{"formula": "zinc-blende GaAs", "sg": "F4̄3m", "case": "complex formed by a Zn dopant on a Ga site and an As vacancy defect", "xc": "DFT-HSE06", "total magnetisation (charge state +2) [Bohr magnetons]": 0, "total magnetisation (charge state 0) [Bohr magnetons]": 0}
{"formula": "Ta2Ru3Pt3", "sg": "Pmmm", "xc": "DFT-r2SCAN", "density of states at the Fermi level with spin-orbit coupling [per eV per atom]": 0.40, "E_coh with spin-orbit coupling [eV/atom]": 6.69}